DFT results

We ran r²SCAN on the (010) Li$_{3}$AsO$_{4}$ surface in No. 31 and found that its surface energy is 0.54 J/m2. When a random solid solution of Bi$_{1.75}$As$_{0.25}$S$_{3}$ in No. 62 is calculated with HSE06, the calculated E$_{g}$^SOC is 1.61 eV and the calculated smallest direct band-gap energy E$_{g}$,dir is 2.22 eV. When CaLaMn$_{2}$O$_{6}$ in No. 31 is calculated with r2SCAN+U, the Fermi-level density of states is 0.13 per eV per atom. When the (110) LaRh surface in No. 63 (La termination above Rh) is calculated with r²SCAN, the WF is 2.37 eV. When SrCaTi$_{4}$O$_{8}$ in No. 38 is calculated with r2SCAN+D3(BJ), the E$_{form}$ is -3.25 eV per atom. When BaCuCrSe$_{3}$ in No. 11 (at T = 300 K) is calculated with r²SCAN, the median heat-carrier MFP is 34 nm, the median speed of heat-carrying phonons is 2.1 km/s and the median lifetime of heat-carrying phonons is 16 ps. When CaScIn$_{2}$ in No. 123 is calculated with r²SCAN, the product of resistivity and electron mean free path along the least favourable axis is 18.7 ×10⁻¹⁶ Ω m². When a Se vacancy in Ba$_{2}$GeTe$_{2}$Se$_{2}$ in No. 11 is calculated with r2SCAN+rVV10 with HSE06 band edges (remark: further charges may be stable), the transition level ε(2+/0) measured from the VBM is 0.30 eV and the transition level ε(2+/0) measured down from the CBM is 1.26 eV. When CuFeO(PO$_{4}$) in No. 62 is calculated with r2SCAN+U, the n(Cu 3d) per atom summed over filled states is 9.2, the Cu 3d-band center vs. VBM (occupied states) is -1.99 eV, the n(Fe 3d) per atom summed over filled states is 5.6, the Fe 3d-band center vs. VBM (occupied states) is -6.32 eV, the n(P 3p) per atom summed over filled states is 1.0 and the P 3p-band center vs. VBM (occupied states) is -6.27 eV. When Rb$_{2}$Se(110) [Fm-3m] on BaTiO$_{3}$(11-20) [R3m] is calculated with r2SCAN+rVV10, the ideal work of separation is 0.79 J/m2, the shortest nearest-neighbour distance across the interface is 2.78 angstrom and the interface dipole is -1.08 eV. When Tm$_{3}$Au$_{3}$Sb$_{4}$ in No. 220 is calculated with r²SCAN, the Bader partial charge averaged over Tm sites is 1.74 e, the Bader partial charge averaged over Au sites is -1.22 e and the Bader partial charge averaged over Sb sites is -0.39 e. We ran r²SCAN on ErPdPb in No. 189 and found that its average volume of erbium atoms by Bader partitioning is 16.6 Å^3, its average volume of palladium atoms by Bader partitioning is 23.4 Å^3 and its average volume of lead atoms by Bader partitioning is 26.3 Å^3. We ran r2SCAN+D3(BJ) on MgAs4O8 in P-1 (remark: doubtful: it relaxed to a cell whose proportions differ from the given one's by over 8%) and found that its direction-averaged hole mass m$_{h}$ (harmonic mean) is 1.536 mₑ. We ran r²SCAN on CaYAuSi3 in Fmmm and found that its absorption cross section per particle volume (C$_{abs}$/V) for a small sphere immersed in water, 400 to 700 nm is 13 μm²/μm³ and its absorption cross section per particle volume (C$_{abs}$/V) for a small sphere immersed in water, 700 to 1350 nm is 6.0 μm²/μm³. When Cs2AgF4 in Cmce is calculated with HSE06+D3, the calculated E$_{g}$ is 2.52 eV. Measurements on Cs2AgF4 (phase not stated) find an optical gap of 2.2 eV (charge-transfer absorption, optical absorption). We ran r²SCAN on Pt$_{4}$Ag$_{5}$ in No. 8 (remark: metallic, and in good metals electrons carry most of the heat) and found that its B/G is 3.41, its longitudinal sound velocity is 3.84 km/s, its S-wave velocity V$_{S}$ is 1.76 km/s, its average elastic wave velocity v$_{m}$ is 1.99 km/s, its characteristic Debye temperature Θ is 234 K and its minimum lattice thermal conductivity is 0.64 W/mK. We ran r²SCAN on Mg$_{4}$Ag$_{2}$Zn in No. 166 and found that its 450 nm reflectance is 83 %, its 550 nm reflectance is 82 %, its 633 nm reflectance is 74 % and its 650 nm reflectance is 72 %. We ran rev-vdW-DF2 on Y$_{2}$ZrP$_{3}$ in No. 69 and found that its calculated E$_{g}$ is 0.00 eV. We ran r2SCAN with HSE06 band edges on a substitutional F impurity at the O site in Cu$_{2}$ScGaO$_{4}$ in No. 164 (Wyckoff position 2d (1/3, 2/3, 0.09), most favorable growth conditions for the defect) and found that its formation energy with the Fermi level at midgap is 1.74 eV. When YAsOSe$_{2}$ in No. 129 is calculated with HSE06, the calculated E$_{g}$ is 0.27 eV. When FeCoSi in No. 156 is calculated with PET-OMat-S (machine-learned potential), the isotropic shear modulus μ (Hill approximation) is 77.73 GPa, the Young's modulus (Voigt–Reuss–Hill average) is 206.4 GPa, the C11 is 332.7 GPa, the C12 is 151.2 GPa, the C13 is 116.6 GPa and the C33 is 360.3 GPa. We ran r2SCAN+rVV10 on C$_{13}$H$_{13}$FO$_{4}$ in No. 4 and found that its principal EFG component V$_{zz}$ at the F site is 28.4 ×10²¹ V/m² and its F quadrupolar asymmetry parameter η$_{Q}$ is 0.03. When LiInCl4 in C2/m is calculated with r2SCAN+rVV10 shifted to the HSE06 gap, the photon energy at which the direct absorption coefficient reaches 1 μm⁻¹ is 4.75 eV, the calculated offset of the absorption onset above the band gap is 0.19 eV, the photon energy at which the direct absorption coefficient reaches 10 μm⁻¹ is 5.55 eV, the direct absorption coefficient at 589 nm is 0.00 per μm and the ideal solar cell efficiency for a 0.5 μm thick absorber with direct absorption only is 0.0 %. We ran r2SCAN+rVV10 on CaHPO$_{3}$·H$_{2}$O in No. 14 (remark: without LO-TO splitting) and found that its highest optical phonon frequency at Γ is 3447 1/cm. We ran r2SCAN + SOC on Rb$_{3}$Ca$_{2}$PbF$_{9}$ in No. 164 and found that its valence-band spin splitting Δ$_{v}$ is 0.00 meV, its k-linear spin-splitting coefficient of the valence band is 0.00 eV Å, its spin-splitting energy ΔE (CB) is 0.00 meV and its conduction-band spin-splitting coefficient α is 0.00 eV Å. When Zn2SnSiAs4 in I-42m is calculated with r²SCAN, the vibrational Helmholtz energy A$_{vib}$ at 50 K is 34 meV/atom, the vibrational Helmholtz energy A$_{vib}$ at 100 K is 30 meV/atom, the vibrational Helmholtz energy A$_{vib}$ at 200 K is 11 meV/atom, the vibrational Helmholtz energy A$_{vib}$ at 298 K is -18 meV/atom, the vibrational Helmholtz energy A$_{vib}$ at 600 K is -149 meV/atom and the vibrational Helmholtz energy A$_{vib}$ at 1000 K is -382 meV/atom. When a substitutional Li impurity at the Sr site in Sr(NO$_{3}$)$_{2}$ in No. 205 is calculated with HSE06 (remark: further charges may be stable), the transition level ε(0/-) measured from the VBM is 1.10 eV and the transition level ε(0/-) measured down from the CBM is 4.78 eV. We ran r²SCAN on Na3Ce2SmS6 in C2/m and found that its net moment μ$_{net}$ not counting the samarium 4f electrons is 2 μB per formula unit and its μ$_{0M}$ excluding Sm 4f moments is 0.079 T. We ran PET-OMat-S (machine-learned potential) on AlIn$_{2}$GaO$_{6}$ in No. 187 (at the lattice parameters of ScIn$_{2}$GaO$_{6}$) (remark: without LO-TO splitting) and found that its highest optical phonon frequency at Γ is 616 1/cm. When MnVF$_{6}$ in No. 2 is calculated with r2SCAN+U, the effective density of states at the valence band edge at 300 K is 3.9e+20 cm⁻³, the separation of the two highest valence bands in the VBM spin channel is 0.08 eV and the energy distance to the opposite-spin VBM is 2.98 eV. We ran r2SCAN+rVV10 on Pb(XeF2)3(AsF6)2 in C2/m and found that its n(Pb 6s) per atom summed over filled states is 1.9, its Pb 6s-band center vs. VBM (occupied states) is -3.73 eV, its n(Pb 6p) per atom summed over filled states is 0.6, its Pb 6p-band center vs. VBM (occupied states) is -3.86 eV, its n(As 4s) per atom summed over filled states is 0.6 and its As 4s-band center vs. VBM (occupied states) is -9.14 eV. When ordered BaIn$_{0.5}$Al$_{0.5}$ in No. 44 is calculated with r²SCAN, the V/N is 35.5 Å^3/atom.